Task: estimate the r2SCAN shifted to the HSE06 gap result for Rb2TlHoF6 (I4/m).
Answer: long-wavelength refractive index 1.54, optical dielectric constant 2.38, real refractive index (589 nm) 1.56, optical birefringence (λ → ∞) 0.006, birefringence at a wavelength of 589 nm 0.006 and Abbe number 46